Computed values

HfBa2Se4 (P21/m), strained +2.25% in shear between [100] and [010] by r2SCAN => strain energy 0.151 meV atom⁻¹, shear stress τ 0.064 GPa
KRbS5 (Cm) by PET-OMat-S (machine-learned potential) => bulk elastic modulus 7 GPa